First-principles data

orthorhombic lithium manganese(III) oxide by r2SCAN+U → bulk modulus 116 GPa
TiSnSb (space group Fddd) by r2SCAN+rVV10 → bulk modulus 94 GPa